orthorhombic ZnNiY$_{3}$ [Fmmm, No. 69] | DFT (r2SCAN) | DOS at E$_{F}$ 0.78 per eV per atom
orthorhombic Co$_{2}$CeGeN [Cmcm, No. 63] | DFT (r2SCAN) | DOS at E$_{F}$ 0.62 per eV per atom